PBE gives hexagonal close-packed Pd a unit-cell volume of 30.78 Å³, a number of atoms in the cell of 2 and a volume per atom of 15.39 Å³.

rSCAN predicts that rhombohedral Ca$_{2}$SeTe (space group No. 166) has a volume of the conventional unit cell (hexagonal axes) of 351.3 Å³ and a number of formula units Z of 3.

PBEsol predicts that tetragonal NpYSb$_{2}$ (space group No. 123) has a unit cell volume (4 atoms) of 114.2 Å³.

PET-MAD-S 1.6 (machine-learned potential) predicts that hcp Ag (space group P63/mmc) has a conventional cell volume of 34.94 Å³, a number of atoms in the cell of 2 and a volume per atom of 17.47 Å³.

PBEsol gives tetragonal Pd$_{6}$CoFe (space group No. 123) a cell volume of 110.7 Å³, a number of formula units Z of 1 and a volume per atom of 13.84 Å³.

SevenNet-l3i5 (machine-learned potential) predicts that tetragonal NiPt$_{6}$Fe (space group No. 123) has a volume of the conventional unit cell (8 atoms) of 116.6 Å³.

PET-OMAD-S (machine-learned potential) gives tetragonal Ru$_{4}$Ca$_{2}$Sr$_{2}$SiGe$_{3}$ (space group No. 107) a volume of the unit cell (24 atoms) of 506.8 Å³.

PBEsol predicts that trigonal Co$_{2}$TaP$_{2}$ (space group No. 164) has a unit-cell volume of 64.13 Å³ and a number of atoms in the cell of 5.

PBE gives monoclinic CoPdB$_{2}$ (space group No. 11) a volume of the conventional unit cell of 74.10 Å³ and a number of formula units Z of 2.

r2SCAN predicts that tetragonal Hg$_{8}$Cu$_{3}$Pd$_{4}$ (space group No. 139) has a cell volume (Z = 2) of 520.5 Å³ and a volume per atom of 17.35 Å³.

LDA predicts that cubic USb (space group No. 225) has a unit cell volume of 220.5 Å³, a number of formula units Z of 4 and a volume per atom of 27.56 Å³.

PBEsol predicts that tetragonal Sn$_{2}$Ni$_{3}$Mn$_{3}$ (space group No. 99) has a unit cell volume (8 atoms) of 105.9 Å³.